First-principles data

We ran harmonic phonons (r2SCAN+U, with PBEsol+U's Born charges) on Ti4Fe6O15 (P-1) and found that its phonon entropy at 298 K calculated with r²SCAN+U is 442 J/(mol K), its vibrational heat capacity Cv at 298 K from r2SCAN+U harmonic phonons is 478 J/(mol K), its lowest phonon frequency at cell-doubling wave vectors (r2SCAN+U, negative if imaginary) is 62 cm-1, its first phononic bandgap edge ratio f_upper/f_lower from r2SCAN+U (1 when there is no gap) is 1, its max. phonon frequency at q = 0 (r2SCAN+U, without NAC) is 724 cm-1 and its lowest phonon frequency ω_min in r2SCAN+U (negative if imaginary, otherwise set to 0) is 0 cm-1.